First-principles data

| Crystal | Space group | System | Theory | Remark | Result |
|---|---|---|---|---|---|
| Ag$_{3}$VSe$_{3}$S | R3m, No. 160 | Fe$_\text{V}$ | r²SCAN+rVV10 with HSE06 band edges | - | unpaired-spin count for q = 0 3; unpaired-spin count for q = -1 4; unpaired-spin count for q = -2 5 |
| Na2Li(NH2)3 | P42/m | Li vacancy | r²SCAN with HSE06 band edges | further charges may be stable | unpaired-spin count for q = 0 1; unpaired-spin count for q = -1 0.00 |